## Ag₈BiGa₇Te₈S₈ (P1, no. 1)
HSEsol results
unit cell volume (Z = 1): 817.3 Å³
volume per atom: 25.54 Å³

## MoNi3Ga2 (P4/mmm)
PBEsol results
unit-cell volume (Z = 1): 72.72 Å³

## ordered Ga₀.₅Al₀.₅Sb (P-4m2, no. 115)
PBEsol results
cell volume V (4 atoms): 115.8 Å³

## rock-salt LiCl (Fm-3m)
HSE06 results
unit cell volume (Z = 4): 133.6 Å³

## ZrMo2Te6 (P-31m)
r2SCAN+rVV10 results
conventional cell volume: 244.2 Å³
number of formula units Z: 1

## Zr4NiZn (P4/mmm)
r2SCAN results
conventional cell volume (6 atoms): 116.3 Å³

## Cs₂Sr₂IrO₆ (C2/m, no. 12)
r2SCAN results
volume of the unit cell (Z = 2): 436.7 Å³

## TaV2C2 (R-3m)
PBEsol results
volume of the unit cell (hexagonal axes): 163.2 Å³
number of atoms in the cell: 15

## SrMgF₄ (I4₁/a, no. 88)
HSE06 results
unit cell volume: 344.8 Å³
number of atoms in the cell: 24

## Ni3In (P63/mmc)
r2SCAN results
unit cell volume (8 atoms): 101.3 Å³
volume per atom: 12.67 Å³

## HfRh₄Zn₂Si (P4/mmm, no. 123)
r2SCAN results
cell volume (Z = 1): 111.4 Å³

## Zn₃Se₂Te (Pmm2, no. 25)
PBEsol results
volume of the conventional unit cell (Z = 2): 289.6 Å³